First-principles data

We ran r²SCAN on Ag2TeS3 (Cc) and found that its unit cell volume is 566.4 Å³ and its number of formula units Z is 4.

We ran r²SCAN on tetragonal CdCaK₂P₂ (P-4m2) and found that its unit cell volume (Z = 1) is 167.1 Å³.

We ran r²SCAN on tetragonal AsNO (P-4) and found that its cell volume V is 179.5 Å³ and its number of atoms in the cell is 12.

We ran r²SCAN+U on rhombohedral VCrO₃ (R-3) and found that its cell volume V (hexagonal axes) is 297.9 Å³ and its number of formula units Z is 6.

When hexagonal CrLiRbO₄ (P6₃) is calculated with AM05, the unit-cell volume is 238.2 Å³, the number of atoms in the cell is 14 and the volume per atom is 17.01 Å³.

We ran Tersoff (force field) on rhombohedral SiGe₇ (R3) and found that its unit cell volume (hexagonal axes) is 494.9 Å³ and its number of atoms in the cell is 24.

We ran PBEsol+D3(BJ) on antifluorite sodium selenide and found that its cell volume V (Z = 4) is 295.4 Å³ and its volume per atom is 24.62 Å³.

We ran GGA-PBEsol on HfSiO4 (Fmmm) and found that its unit cell volume is 1145 Å³, its number of atoms in the cell is 48 and its volume per atom is 23.86 Å³.

When tetragonal Al₃Ni₄W (I4/mmm) is calculated with EAM (force field), the unit cell volume (Z = 2) is 218.7 Å³ and the volume per atom is 13.67 Å³.

We ran GGA-PBE on MgGeO3 (C2/m) and found that its unit cell volume is 226.1 Å³ and its number of formula units Z is 4.

We ran r²SCAN on hexagonal CuMg₁₅ (P-6m2) and found that its cell volume V (Z = 1) is 344.2 Å³.

We ran r²SCAN+rVV10 on BaHfS3 (Pnma) and found that its conventional cell volume (20 atoms) is 487.2 Å³.

We ran rev-vdW-DF2 on monoclinic RhSe₂O₈ (C2/m) and found that its conventional cell volume is 312.4 Å³, its number of atoms in the cell is 22 and its volume per atom is 14.20 Å³.

When trigonal Zn₃Mg₃Se₄Te₂ (P3m1) is calculated with GGA-PBEsol, the unit-cell volume (12 atoms) is 314.8 Å³.

We ran GGA-PBEsol on orthorhombic ScSe₂ (Pmmn) and found that its volume of the unit cell (6 atoms) is 118.1 Å³.

We ran r²SCAN+rVV10 on orthorhombic GeTe₂F₁₂ (Pnnm) and found that its unit cell volume (Z = 2) is 463.5 Å³.